First-principles data

r2SCAN+rVV10 with HSE06 band edges gives a cubic YbHg (111)/trigonal BaMg2P2 (0001) stack (remark: this method failed a lab check: a barrier's change between two metals on one substrate) a φ_Bn of 0.30 eV and a φ_Bp of 1.46 eV.
r2SCAN+rVV10 predicts that C18H16N2S2 (space group P2_1/c, no. 14) has an electron band mass of 4.30 m₀.
r²SCAN predicts that TiNiPd2Pt2 (space group Pmc2_1, no. 26) has a mean Ti Bader volume of 8.8 Å^3, a mean Ni Bader volume of 11.4 Å^3, a mean Pd Bader volume of 15.0 Å^3 and a mean Pt Bader volume of 17.8 Å^3.
r2SCAN+rVV10 gives Y3NTe3 (space group P2_1/c, no. 14) a calculated minimum direct energy gap of 1.44 eV and a calculated band-gap energy (incl. SOC) of 1.28 eV.
r2SCAN+rVV10 with HSE06 band edges gives a hexagonal NbN (10-12)/cubic LaN (100) stack (remark: this method failed a lab check: a barrier's change between two metals on one substrate) a φ_Bn of -0.593 eV and a φ_Bp of 1.23 eV.
PBEsol gives MgCd3STe3 (space group Pm, no. 6) (remark: without LO-TO splitting) a highest-frequency Γ mode without LO–TO splitting of 309 cm-1.
r²SCAN gives MgCrIr2 (space group P4/mmm, no. 123) an ε_2 at 0.5 eV excluding the intraband (Drude) term of 38, an ε_2 at 0.75 eV excluding the intraband (Drude) term of 30, an ε_2 at 1 eV excluding the intraband (Drude) term of 34, an ε_2 at 1.25 eV excluding the intraband (Drude) term of 41, an ε_2 at 1.5 eV excluding the intraband (Drude) term of 46 and an ε_2 at 2 eV excluding the intraband (Drude) term of 32.
r²SCAN gives NiPdZn6 (space group P4/mmm) a bulk resistivity times mean free path along the axis where the product is largest of 8.10 ×10⁻¹⁶ Ω m².
r2SCAN+rVV10 with HSE06 band edges predicts that the Te self-interstitial in B8 MgTe has an ε(0/+2) − E_v of 0.14 eV and an E_c − ε(0/+2) of 1.37 eV.
r2SCAN+rVV10 with HSE06 band edges predicts that the trigonal HfSe2 (0001)/rhombohedral Al2O3 (0001) interface has a valence band lineup (film measured from the substrate) of 1.45 eV and a conduction band lineup (film measured from the substrate) of -5.74 eV.
r2SCAN + spin-orbit coupling predicts that Rb2BeGeBr6 (space group R3, no. 146) has a r2SCAN+SOC band gap of 3.24 eV.
HSE06 predicts that H vacancy in C6H6NNaO3S (space group P21/c) (site 4e at 0.14 0.08 0.8) (remark: further charges may be stable) has an acceptor ionization energy (−1/0) of 2.09 eV and an E_c − ε(−1/0) of 2.04 eV.